orthorhombic Fe2Pd4CuPt in Cmmm, orthorhombic, at 16 GPa by DFT (r2SCAN) => frequency of the lowest Γ-point optical mode (negative values denote imaginary frequencies) 55.39 cm^-1
orthorhombic LaYCo in Immm, orthorhombic, at 4 GPa by DFT (r2SCAN) => frequency of the lowest Γ-point optical mode (negative values denote imaginary frequencies) 56.68 cm^-1
tetragonal Hf2Ti2N3 in I4/mmm, tetragonal by DFT-PBEsol => frequency of the lowest Γ-point optical mode (negative values denote imaginary frequencies) 164.2 cm^-1, ρ_ab (phonon-limited, 300 K) 35.18 micro-ohm cm, phonon-limited resistivity along the c axis at 300 K 32.96 micro-ohm cm, EPC constant λ 0.470, electron mean free path λ (300 K) 4.888 nm
cubic RbSrIrH6 in F-43m, cubic by DFT (r2SCAN) => frequency of the lowest Γ-point optical mode (negative values denote imaginary frequencies) 94.73 cm^-1, average ε_∞ 3.299, n_∞ (orientational average) 1.816, optical anisotropy Δn (n_e − n_o) 0.000
tetragonal Ti4Cr in I4/m, tetragonal, on the lattice of V4Cr by DFT (r2SCAN) => frequency of the lowest Γ-point optical mode (negative values denote imaginary frequencies) 75.18 cm^-1
tetragonal Y2InGa2As5 in I4mm, tetragonal by MACE-MPA-0 (machine-learned potential) => frequency of the lowest Γ-point optical mode (negative values denote imaginary frequencies) -96.81 cm^-1
Ti4Si2CN in P-3m1 by DFT-PBEsol => frequency of the lowest Γ-point optical mode (negative values denote imaginary frequencies) 123.0 cm^-1, ρ_ab (phonon-limited, 300 K) 11.79 micro-ohm cm, phonon-limited resistivity along the c axis at 300 K 26.15 micro-ohm cm, EPC constant λ 0.313, electron mean free path λ (300 K) 8.665 nm
full-Heusler Co2FeSi, +2.25% biaxial strain in the (001) plane by PET-OMat-S (machine-learned potential) => frequency of the lowest Γ-point optical mode (negative values denote imaginary frequencies) 193.1 cm^-1